Formula, Theory, W_sep [J/m^2], Minimum distance across the interface d_min [Å], Potential step due to the interface dipole [eV]
P4/nmm ThOSe(001) on F-43m AlAs(100), r2SCAN+rVV10, 0.98, 2.59, -0.45